r²SCAN gives Y$_4$MgRu$_3$ [P4/mmm] a resistivity times mean free path along worst axis of 18.4 ×10⁻¹⁶ Ω m². r²SCAN gives Sc$_4$Pd$_2$Cu [R$\bar{3}$m] a resistivity times mean free path along worst axis of 16.1 ×10⁻¹⁶ Ω m². r²SCAN predicts that Nb$_6$FeNi [I4/mmm] has a resistivity times mean free path along worst axis of 15.1 ×10⁻¹⁶ Ω m². r²SCAN gives YCu$_2$Sn$_2$ [C2/m] a resistivity times mean free path along worst axis of 26.8 ×10⁻¹⁶ Ω m². r²SCAN predicts that MgZr$_2$Al [P4/mmm] has a resistivity times mean free path along worst axis of 41.1 ×10⁻¹⁶ Ω m². r²SCAN predicts that Sc$_2$TiCu [P4/mmm] has a resistivity times mean free path along worst axis of 17.8 ×10⁻¹⁶ Ω m². r2SCAN+rVV10 gives CoTaSe$_2$ [P2$_1$/c] a resistivity times mean free path along worst axis of 554 ×10⁻¹⁶ Ω m². r²SCAN predicts that PrB$_2$C$_2$ [P4/mbm] has a resistivity times mean free path along worst axis of 16.2 ×10⁻¹⁶ Ω m². r2SCAN+rVV10 predicts that Ca$_2$YSe$_3$ [Immm] has a resistivity times mean free path along worst axis of 27.3 ×10⁻¹⁶ Ω m². r²SCAN gives MgTaSn [P4/nmm] a resistivity times mean free path along worst axis of 67.3 ×10⁻¹⁶ Ω m². r²SCAN gives VGa$_3$ [I4/mmm] a resistivity times mean free path along worst axis of 80.6 ×10⁻¹⁶ Ω m². r²SCAN gives Ti$_4$Nb$_3$In [P4/mmm] a resistivity times mean free path along worst axis of 15.6 ×10⁻¹⁶ Ω m². r²SCAN gives Ba$_5$Al$_5$Sb [P$\bar{6}$m2] a resistivity times mean free path along worst axis of 174 ×10⁻¹⁶ Ω m². r²SCAN gives LaMnAs2 [P4/nmm] a resistivity times mean free path along worst axis of 186 ×10⁻¹⁶ Ω m². r²SCAN predicts that DyMn$_2$ [Cmcm] has a resistivity times mean free path along worst axis of 33.2 ×10⁻¹⁶ Ω m² and a spin polarisation of current of 33 %. r²SCAN gives Ti$_3$C$_2$Bi [P6$_3$/mmc] a resistivity times mean free path along worst axis of 43.4 ×10⁻¹⁶ Ω m². r²SCAN predicts that CaIrInSn [Cmc2$_1$] has a resistivity times mean free path along worst axis of 28.1 ×10⁻¹⁶ Ω m². r²SCAN predicts that BaRhZnIn [R3m] has a resistivity times mean free path along worst axis of 27.0 ×10⁻¹⁶ Ω m². r²SCAN predicts that MnAu3Zn2 [P4/mmm] has a resistivity times mean free path along worst axis of 11.7 ×10⁻¹⁶ Ω m² and a spin polarisation of current of 24 %. r²SCAN gives Ta$_2$Ni$_3$Si [R$\bar{3}$m] a resistivity times mean free path along worst axis of 16.9 ×10⁻¹⁶ Ω m² and a spin polarisation of current of 17 %. r²SCAN gives Y$_2$RhIrSi$_2$ [Pmc2$_1$] a resistivity times mean free path along worst axis of 33.7 ×10⁻¹⁶ Ω m². r²SCAN gives Zr$_5$GaSi$_3$ [P6$_3$/mcm] a resistivity times mean free path along worst axis of 32.9 ×10⁻¹⁶ Ω m². r²SCAN predicts that La2MgRh4P3 [P-4m2] has a resistivity times mean free path along worst axis of 35.3 ×10⁻¹⁶ Ω m². r²SCAN predicts that ZrV$_2$Ga$_2$ [I4/mmm] has a resistivity times mean free path along worst axis of 23.0 ×10⁻¹⁶ Ω m². r²SCAN gives Ba$_2$Au$_6$ZnBi [C2/m] a resistivity times mean free path along worst axis of 57.9 ×10⁻¹⁶ Ω m². r²SCAN predicts that CaYNi$_2$ [Amm2] has a resistivity times mean free path along worst axis of 41.8 ×10⁻¹⁶ Ω m². r²SCAN gives Pd$_2$Pt$_6$Al [P4$_2$/mnm] a resistivity times mean free path along worst axis of 9.39 ×10⁻¹⁶ Ω m². r²SCAN gives Ag2Cl2F [Cc] a resistivity times mean free path along worst axis of 70.8 ×10⁻¹⁶ Ω m² and a spin polarisation of current of -24 %. r²SCAN predicts that ScHf$_2$Ir$_9$ [P4/mmm] has a resistivity times mean free path along worst axis of 10.2 ×10⁻¹⁶ Ω m². r²SCAN predicts that Cr$_8$Rh [I4/mmm] has a resistivity times mean free path along worst axis of 23.3 ×10⁻¹⁶ Ω m². r2SCAN+rVV10 gives In$_2$SnSbTe$_4$ [P2/m] a resistivity times mean free path along worst axis of 24.4 ×10⁻¹⁶ Ω m². r²SCAN predicts that CuAgAuZn$_3$ [P2$_1$/m] has a resistivity times mean free path along worst axis of 10.0 ×10⁻¹⁶ Ω m².